DFT results

## Mg-Au-In compound Mg₂AuIn (space group P4/mmm)
PET-OMAD-S (machine-learned potential) results
unit cell volume: 76.98 Å³
number of atoms in the cell: 4

## Ba-Ni-Sn compound BaNiSn₃ (space group Pm3̄m)
r2SCAN+rVV10 results
unit cell volume (Z = 1): 133.2 Å³

## trigonal LN
MACE-MPA-0 (machine-learned potential) results
cell volume V (hexagonal axes): 335.5 Å³
number of atoms in the cell: 30
volume per atom: 11.18 Å³

## Ru-Ir compound RuIr (space group P4/mmm)
PBE results
unit cell volume (Z = 1): 28.19 Å³

## ThCr2Si2-type As₂BaRh₂
PBEsol results
volume of the unit cell: 207.8 Å³
number of atoms in the cell: 10

## NaTc₃Sb₂ (sodium technetium antimonide) (space group C2/m)
r2SCAN results
unit cell volume (Z = 4): 508.6 Å³
volume per atom: 21.19 Å³

## HgWF₆ (mercury tungsten fluoride) (space group R3̄m)
PBEsol results
cell volume (hexagonal axes): 520.4 Å³
number of atoms in the cell: 24

## AgCrZrS₄ (silver chromium zirconium sulfide) (space group P2/m)
r2SCAN results
unit cell volume (7 atoms): 144.1 Å³
volume per atom: 20.58 Å³

## La₄Ag₂O (lanthanum silver oxide) (space group I4/mmm)
r2SCAN results
conventional cell volume: 386.0 Å³
number of atoms in the cell: 14

## Pb₃SrNb₂O₉ (lead strontium niobium oxide) (space group P3̄m1)
SevenNet-0+D3(BJ) (machine-learned potential) results
unit-cell volume: 241.2 Å³
number of formula units Z: 1

## Mg5Ga4Al4 (space group I4/m)
r2SCAN results
volume of the unit cell: 486.0 Å³
number of atoms in the cell: 26

## lithium selenogallate (space group Ibam)
PET-OMat-S+D3(BJ) (machine-learned potential) results
cell volume V (Z = 4): 339.9 Å³